First-principles data

Pm-3m SrTiO3(100) on Pnma InSbS3(001); r2SCAN+rVV10; work of separation per unit area: 0.34 J m-2; d_min (film–substrate): 3.00 Å; interface dipole (ID): -0.73 eV
rhombohedral Ba₃Nb₂O₈(0001) with a hexagonal MoSe₂(0001) overlayer; r2SCAN+rVV10; work of separation per unit area: 0.313 J m-2; d_min (film–substrate): 3.59 Å; interface dipole (ID): 0.531 eV
P4/mmm TiAl(110) on I4/mmm Nd2O2Te(102); r2SCAN+rVV10 (remark: this method failed a lab check: work of separation); work of separation per unit area: 1.38 J m-2
cubic CeO₂(111) with a rhombohedral AgScO₂(0001) overlayer; r2SCAN+rVV10; work of separation per unit area: 0.888 J m-2; d_min (film–substrate): 2.02 Å; interface dipole (ID): -0.335 eV
trigonal Ti₂O(0001) with a hexagonal NbSe₂(0001) overlayer; r2SCAN+rVV10; work of separation per unit area: 3.03 J m-2; d_min (film–substrate): 2.46 Å; ΔΦ (NbSe₂ relative to Ti₂O): 1.02 eV
TiN(001) on ZrN(110) (rock salt structure); r2SCAN+rVV10; interface separation energy: 2.08 J m-2; Wad (capped at 2γ_metal): 2.08 J m-2; equilibrium contact angle: 80 deg; vertical distance across the interface: 2.29 Å
In(101)/V-terminated SrVO₃(001) (cubic perovskite structure); r2SCAN+rVV10; interface separation energy: 0.85 J m-2; Wad (capped at 2γ_metal): 0.85 J m-2; equilibrium contact angle: 49 deg; vertical distance across the interface: 2.49 Å
quartz-type AlAsO₄(0001) with a rhombohedral MgPdF₆(0001) overlayer; r2SCAN+rVV10; work of separation per unit area: 1.32 J m-2; d_min (film–substrate): 1.80 Å; interface dipole (ID): -0.141 eV
body-centered cubic Ta(110) with a marcasite-type NiSb₂(010) overlayer, lattice match 2; r2SCAN+rVV10; work of separation per unit area: 2.61 J m-2; d_min (film–substrate): 2.65 Å; ΔΦ (NiSb₂ relative to Ta): -0.393 eV
cubic ZnTe(110) with a CrSi2-type NbGe₂(0001) overlayer; r2SCAN+rVV10 (remark: this method failed a lab check: work of separation); work of separation per unit area: 0.875 J m-2
cubic Sc₂O₃(110) with a trigonal PtSe₂(0001) overlayer; r2SCAN+rVV10 (remark: this method failed a lab check: work of separation); work of separation per unit area: 0.46 J m-2
cubic TaN(100) with a tetragonal V₃B₂(110) overlayer; r2SCAN+rVV10; work of separation per unit area: 4.14 J m-2; d_min (film–substrate): 2.15 Å; ΔΦ (V₃B₂ relative to TaN): 1.89 eV
cubic Si(110) with an orthorhombic P(010) overlayer, lattice match 2; r2SCAN+rVV10; work of separation per unit area: 1.16 J m-2; d_min (film–substrate): 2.29 Å; interface dipole (ID): 0.258 eV
monoclinic Ta₂Se₃(101̄) with a hexagonal TaSi₂(101̄0) overlayer; r2SCAN+rVV10; work of separation per unit area: 1.49 J m-2; d_min (film–substrate): 2.48 Å; ΔΦ (TaSi₂ relative to Ta₂Se₃): -0.66 eV
cubic Mo₃Ge(100) with an orthorhombic Ni₂Si(001) overlayer; r2SCAN+rVV10; work of separation per unit area: 4.49 J m-2; d_min (film–substrate): 2.29 Å; ΔΦ (Ni₂Si relative to Mo₃Ge): 0.658 eV
rhombohedral GeTe(112̄0) with a cubic MgS(100) overlayer, lattice match 2; r2SCAN+rVV10; work of separation per unit area: 0.304 J m-2; d_min (film–substrate): 3.16 Å; interface dipole (ID): -0.0395 eV
Pnma Cr3C(010) on P4/mmm TiAl(101); r2SCAN+rVV10; work of separation per unit area: 4.99 J m-2; d_min (film–substrate): 2.42 Å; ΔΦ (Cr₃C relative to TiAl): -0.04 eV
orthorhombic HfTe₅(010) with a bct In(101) overlayer; r2SCAN+rVV10; work of separation per unit area: 0.297 J m-2; d_min (film–substrate): 2.96 Å; ΔΦ (In relative to HfTe₅): -0.614 eV
P42/nmc ZrO2(100) on Ia-3 Tm2O3(110); r2SCAN+rVV10; work of separation per unit area: 3.29 J m-2; d_min (film–substrate): 2.08 Å; interface dipole (ID): 0.885 eV
Fd-3m HfW2(111) on P63/mmc Ti2AlN(0001); r2SCAN+rVV10; work of separation per unit area: 6.33 J m-2; d_min (film–substrate): 2.79 Å; ΔΦ (HfW₂ relative to Ti₂AlN): 0.45 eV
P-3m1 AgScSe2(10-10) on R-3m Sb2Te3(0001); r2SCAN+rVV10; work of separation per unit area: 0.311 J m-2; d_min (film–substrate): 2.91 Å; interface dipole (ID): 0.681 eV
cubic InP(110) with an orthorhombic ZnSb(010) overlayer; r2SCAN+rVV10; work of separation per unit area: 0.944 J m-2; d_min (film–substrate): 2.31 Å; interface dipole (ID): -0.292 eV
Pm-3m TaIr3(100) on Fm-3m TaC(100); r2SCAN+rVV10; work of separation per unit area: 3.74 J m-2; d_min (film–substrate): 2.02 Å; ΔΦ (TaIr₃ relative to TaC): 1.53 eV
cubic GaP(110) with an inverse perovskite Ti₃InN(100) overlayer; r2SCAN+rVV10 (remark: this method failed a lab check: work of separation); work of separation per unit area: 2.10 J m-2